First-principles data

Crystal, Symmetry, Theory, Result
V2Os, No. 164, SOGGA11, cell volume V 41.96 Å³; number of formula units Z 1; volume per atom 13.99 Å³
RbAuSe, No. 63, r²SCAN+rVV10, cell volume V 375.1 Å³; number of atoms in the cell 12
Y4O, Pm-3m, vdW-DF3-opt2, cell volume V (5 atoms) 117.8 Å³
Sn2TeI2, R-3m, rev-vdW-DF2, cell volume V (hexagonal axes) 562.0 Å³; number of atoms in the cell 15; volume per atom 37.47 Å³
WMoS4, No. 59, PBE+D3(BJ), cell volume V 208.2 Å³; number of atoms in the cell 12
Ca3PdAl3Ge2, P-62m, r2SCAN, cell volume V 183.6 Å³; number of atoms in the cell 9; volume per atom 20.40 Å³
CsSbTe2, No. 160, PET-OMat-S (machine-learned potential), cell volume V (hexagonal axes) 488.0 Å³; number of atoms in the cell 12
In3Sn, Pm-3m, r²SCAN+SOC, cell volume V 106.3 Å³; number of formula units Z 1; volume per atom 26.57 Å³
CaNb2Ru3, No. 123, OFR2, cell volume V (6 atoms) 101.8 Å³
Sn5Pb3Si2, No. 8, r2SCAN, cell volume V 671.2 Å³; number of formula units Z 2
Ni2Ag2In5Bi, No. 156, PBEsol, cell volume V 206.2 Å³; number of atoms in the cell 10
Fr2Ni3Te4, No. 69, PBEsol, cell volume V (36 atoms) 1120 Å³
LaCeNiPt, No. 38, r2SCAN, cell volume V 188.1 Å³; number of atoms in the cell 8
half-Heusler ZrRhBi, -, r2SCAN, cell volume V 262.9 Å³; number of formula units Z 4
LiCl, F-43m, SevenNet-l3i5 (machine-learned potential), cell volume V 169.7 Å³; number of formula units Z 4; volume per atom 21.21 Å³
FePtNi, No. 107, r2SCAN, cell volume V 76.70 Å³; number of atoms in the cell 6
AuSb2, Pa-3, r2SCAN, cell volume V (12 atoms) 305.4 Å³
Sc4YN5, No. 71, LDA, cell volume V (Z = 2) 230.2 Å³
HfZrTi2Sn2S12, No. 1, rev-vdW-DF2, cell volume V 393.1 Å³; number of formula units Z 1; volume per atom 21.84 Å³
In2AlPSb2, No. 1, r2SCAN, cell volume V 178.5 Å³; number of formula units Z 1; volume per atom 29.75 Å³
AlRuO4, No. 14, HSE06, cell volume V (Z = 2) 116.6 Å³; volume per atom 9.720 Å³
CaYCd2, Fm-3m, r²SCAN+SOC, cell volume V 425.0 Å³; number of atoms in the cell 16; volume per atom 26.56 Å³
Cu2AuGaSe4, No. 121, PBEsol, cell volume V (16 atoms) 351.8 Å³
ScPtAgIn, No. 216, BEEF-vdW, cell volume V (Z = 4) 303.9 Å³